TiAuGa in F-43m | PBEsol | cell volume V: 217.9 Å³ | number of formula units Z: 4
TiSiO₄ in P4̄2₁m | MACE-MPA-0 (machine-learned potential) | volume of the unit cell: 110.5 Å³ | number of formula units Z: 2
MgTaPt₆ in Cmmm | PET-MAD-S 1.6 (machine-learned potential) | unit cell volume (Z = 2): 248.2 Å³
Ni₃Au₃Ga₂ in Pmmm | r2SCAN+rVV10 | unit cell volume (Z = 1): 110.1 Å³
BaCu₁₆Cd₇Sn₈S₃₂ in I4̄2m | r2SCANh | cell volume V: 2757 Å³ | number of formula units Z: 2
WTiO₄ in Pmmm | PBE | cell volume V: 133.1 Å³ | number of formula units Z: 2 | volume per atom: 11.09 Å³
Ga4P2AsSb in P-42m | PBEsol | volume of the unit cell: 181.5 Å³ | number of formula units Z: 1
InGa₃Te₁₀ in Cm | rVV10 | unit cell volume: 956.2 Å³ | number of formula units Z: 2 | volume per atom: 34.15 Å³
TiPt3Al5 in Imm2 | SevenNet-l3i5 (machine-learned potential) | conventional cell volume: 321.0 Å³ | number of atoms in the cell: 18
CaHfLi₂Sn₄ in P4/mmm | rev-vdW-DF2 | cell volume: 188.1 Å³ | number of formula units Z: 1
SnSiGe2 in P-4m2 | WC | conventional cell volume (8 atoms): 197.9 Å³ | volume per atom: 24.74 Å³
Li₂Sn₂S₃ in C2/m | r2SCAN+rVV10 | cell volume (Z = 4): 682.1 Å³
V2Rh2Pd in P4/mbm | r2SCAN | unit cell volume: 141.9 Å³ | number of atoms in the cell: 10 | volume per atom: 14.19 Å³
WRu₃ in Pm3̄m | MACE-MPA-0 (machine-learned potential) | unit-cell volume (4 atoms): 58.33 Å³
SnPd₂SeS₂ in C2/m | r2SCAN | unit cell volume (Z = 4): 509.3 Å³
In4Bi3P in I4mm | PBE | unit cell volume: 481.4 Å³ | number of formula units Z: 2 | volume per atom: 30.09 Å³
NpSe3 in P21/m | r2SCAN+rVV10 | unit cell volume: 216.6 Å³ | number of formula units Z: 2
MgCu2-type TbAl₂ | r2SCAN | volume of the conventional unit cell (Z = 8): 484.3 Å³
Mg₈Cu₂AlZn in P422 | PBEsol | unit cell volume: 225.5 Å³ | number of formula units Z: 1
NiCo₂Al₃ in P3̄m1 | PBE | volume of the unit cell (Z = 1): 71.03 Å³
Cd5STe4 in R3m | PET-MAD-S 1.6 (machine-learned potential) | volume of the conventional unit cell (hexagonal axes): 993.2 Å³ | number of formula units Z: 3
coloradoite (HgTe) | PBEsol | unit cell volume: 276.9 Å³ | number of atoms in the cell: 8 | volume per atom: 34.61 Å³
Cs₂HfF₆ in P3̄m1 | r2SCAN | unit-cell volume (Z = 1): 176.0 Å³ | volume per atom: 19.56 Å³
4H-SiC | MEAM (force field) | cell volume: 82.81 Å³ | number of atoms in the cell: 8 | volume per atom: 10.35 Å³